Simulation summary

ScPt2Cu(1 1 1) slab in P4/mmm
functional: r²SCAN
DFT-r2SCAN adsorption energy of atomic hydrogen: -0.61 eV

Hf3Ga2B4(0001) slab in P-6m2, slab: large
functional: r²SCAN
DFT-r2SCAN adsorption energy of atomic hydrogen: -0.16 eV